The Cl<sub>O</sub>-Ca<sub>Zr</sub> associate in baddeleyite (ZrO<sub>2</sub>) was studied in HSE (remark: the host may rearrange around Ca_Zr–Cl_O(+3); Ca_Zr–Cl_O(+3) may not be converged), where its net magnetic moment of the defect with charge +3 equals 0 μ_B.
Within r2SCAN+rVV10, monoclinic Er<sub>2</sub>C<sub>2</sub>Te (C2/c, monoclinic) is found to have a mass density of 8.40 g cm⁻³, an E<sub>hull</sub> (compound itself excluded from the hull) of -17 meV/atom and an electronic density of states at the Fermi level N(E<sub>F</sub>) of 0.20 per eV per atom.
Within r2SCAN+SOC, tetragonal PtBa<sub>5</sub>Se<sub>4</sub> (I4/mmm, tetragonal) (remark: The undoped crystal's own electrons and holes change the coefficient by 10 μV/K or more up to 10¹⁸ per cm³ at 900 K, and the second set's often at heavier doping and lower temperature too. Those values hang on the gap, and on giving electrons and holes the same relaxation time. r2SCAN usually makes a gap too narrow) is found to have an intrinsic S at T = 900 K (DOS scattering model) of -815 μV/K.
hexagonal Al<sub>2</sub>Pt<sub>3</sub>Zr (P6<sub>3</sub>/mmc, hexagonal) was studied in r²SCAN, where its n(Zr 4d) per atom summed over filled states equals 2.9, its occupied Zr 4d band centre relative to E<sub>F</sub> equals -3.12 eV, its n(Pt 5d) per atom summed over filled states equals 9.0, its occupied Pt 5d band centre relative to E<sub>F</sub> equals -4.39 eV, its n(Al 3p) per atom summed over filled states equals 2.3 and its occupied Al 3p band centre relative to E<sub>F</sub> equals -4.48 eV.
cubic spinel In<sub>2</sub>ZnO<sub>4</sub> was studied in r²SCAN, where its shear elastic modulus equals 64.5 GPa, its Young's modulus of elasticity equals 170 GPa, its Poisson's ratio equals 0.32, its mass density equals 6.71 g cm⁻³, its K equals 157 GPa and its universal elastic anisotropy index equals 0.21.
Within HSE, BeHfN2 (P3m1) is found to have a computed minimum direct band gap of 3.90 eV.
Within r²SCAN, tetragonal ordered LiHf<sub>0.5</sub>Ti<sub>0.5</sub>RhSn (P-4m2, tetragonal) is found to have an energy separation ΔE to the next valence band of 0.01 eV.
Within r²SCAN, LaAuZn (Pnma) is found to have a Fermi-level DOS projected onto La 5d orbitals (per eV per La atom) of 0.79, a Fermi-level DOS projected onto La 4f orbitals (per eV per La atom) of 0.11, a Fermi-level DOS projected onto Au 5d orbitals (per eV per Au atom) of 0.048 and a Fermi-level DOS projected onto Zn 3d orbitals (per eV per Zn atom) of 0.005.
rock-salt HfC was studied in r²SCAN, where its rms Fermi velocity equals 0.74 ×10⁶ m/s, its DOS at E<sub>F</sub> summed over both spin channels equals 0.12 per eV per atom, its Eliashberg coupling constant λ equals 0.19, its λ<sub>tr</sub> equals 0.21, its energy below which phonons contribute 50% of the transport coupling constant λ<sub>tr</sub> equals 58 meV and its median phonon energy weighted by contribution to the resistivity at 77 K equals 17 meV.
Within r²SCAN, tetragonal InZn<sub>2</sub>Hf (P4/mmm, tetragonal) is found to have a R(450 nm) of 52 %, a R(550 nm) of 54 %, a R(633 nm) of 51 % and a R(650 nm) of 49 %.
The point defect Cl<sub>O</sub> in cubic ordered Mg<sub>0.75</sub>Zn<sub>0.25</sub>O (P-43m, cubic) was studied in HSE (remark: further charges may be stable), where its donor level (+/0) above E<sub>v</sub> equals 4.33 eV and its donor level (+/0) below E<sub>c</sub> equals 0.12 eV.
non-crystalline 38.9Al<sub>2</sub>O<sub>3</sub>–34.7CaO–26.4GeO<sub>2</sub> (mol%) was studied in r2SCAN with HSE06's shift (remark: a learned potential made the glass), where its computed E<sub>g</sub> (Tauc) equals 5.177 eV and its optical constant n at 633 nm equals 1.693.
Within GGA-PBEsol, trigonal ordered CeAuSi<sub>0.5</sub>Ge<sub>0.5</sub> (P3m1, trigonal) (1/1 SL) is found to have a net magnetization of 0.28 μ_B/atom.
triclinic Hf<sub>2</sub>PbO<sub>5</sub> (P-1, triclinic) was studied in r²SCAN, where its shear elastic modulus equals 51 GPa and its Young's modulus of elasticity equals 133 GPa.
non-crystalline Ga<sub>20</sub>Si<sub>16</sub>Ge<sub>14</sub>S<sub>50</sub> was studied in r2SCAN+rVV10 (remark: a learned potential made the glass), where its c<sub>v</sub> (harmonic, 500 K) equals 0.530 J g⁻¹ K⁻¹ and its c<sub>v</sub> (harmonic, 600 K) equals 0.539 J g⁻¹ K⁻¹.
tetragonal Ru<sub>3</sub>Ni<sub>3</sub>Zr<sub>4</sub>Hf<sub>2</sub> (I4/mmm, tetragonal) was studied in HSEsol, where its D(E) averaged from about 0.4 eV below to about 0.4 eV above E<sub>F</sub> equals 0.579 states/eV per atom.